When zinc telluride (F-43m) is calculated with HISS, the volume of the conventional unit cell (8 atoms) is 227.8 Å³. We ran PBE+D3(BJ) on Hf3VS8 (P2/m) and found that its conventional cell volume (Z = 1) is 244.5 Å³. When In2Ga2BAs5 (R3m) is calculated with DFT (PBEsol), the unit-cell volume (hexagonal axes) is 691.0 Å³ and the number of atoms in the cell is 30. We ran DFT (PBEsol) on Ca2V2Ni11Pd (I4/mmm) and found that its cell volume (Z = 2) is 395.4 Å³ and its volume per atom is 12.36 Å³. When NaHoO2 (R-3m) is calculated with r2SCAN meta-GGA, the volume of the unit cell (hexagonal axes) is 162.6 Å³ and the number of formula units Z is 3. We ran MACE-MPA-0 (machine-learned potential) on Co1 Fe5 Ni5 Pt1 (Cm) and found that its volume of the conventional unit cell (24 atoms) is 285.0 Å³. We ran r2SCAN meta-GGA on TaH2 (Fm-3m) and found that its unit cell volume is 91.80 Å³ and its number of atoms in the cell is 12. When α-bismuth is calculated with PW91, the volume of the unit cell (hexagonal axes) is 220.3 Å³, the number of atoms in the cell is 6 and the volume per atom is 36.72 Å³. When Ga3 N1 P1 Sb1 (P3m1) is calculated with LAK, the volume of the conventional unit cell (Z = 1) is 124.5 Å³. We ran r2SCAN meta-GGA on CoRh3Sn8 (P422) and found that its unit cell volume is 231.6 Å³ and its number of formula units Z is 1. We ran DFT (PBEsol) on Ir2RhCu (I-4m2) and found that its conventional cell volume is 106.4 Å³ and its number of formula units Z is 2. When Cs3 P1 Se4 (Pnma) is calculated with r²SCAN+rVV10, the cell volume V is 1171 Å³, the number of atoms in the cell is 32 and the volume per atom is 36.58 Å³. When Sr2Pt3LiSb4 (P-4m2) is calculated with HSE06 hybrid DFT, the conventional cell volume (10 atoms) is 233.9 Å³ and the volume per atom is 23.39 Å³. When Lu1 Ni1 (Pnma) is calculated with DFT (PBEsol), the unit cell volume is 143.5 Å³ and the number of atoms in the cell is 8. We ran rigid-ion Morse (force field) on Ca1 O3 Zn2 (Immm) and found that its unit-cell volume (Z = 2) is 133.4 Å³. When Al1 Ga1 N2 (P3m1) is calculated with DFT-LDA, the conventional cell volume is 85.51 Å³ and the number of formula units Z is 2.